At the Boltzmann equation in r²SCAN level, Be3SeS2 in Cc shows a ratio of the best direction's lattice thermal conductivity to the worst's at 300 K by the Boltzmann equation in r2SCAN of 1.14, a lattice thermal conductivity in its worst direction at 300 K by the Boltzmann equation in r2SCAN of 49.75 W/(m K), a mean width of the phonons, as a share of their frequency, at 300 K by the Boltzmann equation in r2SCAN of 0.31 % and a mean lattice thermal conductivity in r2SCAN at 300 K of 53.7 W/(m K).
According to Boltzmann equation in r²SCAN, RuSn in P2$_1$3, #198 has a ratio of the best direction's lattice thermal conductivity to the worst's at 300 K by the Boltzmann equation in r2SCAN of 1.00, a lattice thermal conductivity in its worst direction at 300 K by the Boltzmann equation in r2SCAN of 5.04 W/(m K), a mean width of the phonons, as a share of their frequency, in r2SCAN at 300 K of 1.0 % and a mean lattice thermal conductivity at 300 K by the Boltzmann equation in r2SCAN of 5.04 W/(m K).